According to BSE on r2SCAN, (HF)₄(NF₃) (P1) has a linear dichroism of the N K edge of 14.048 Mb and a depth of the N K edge's first peak under the conduction band by the Bethe-Salpeter equation of 9.6 eV.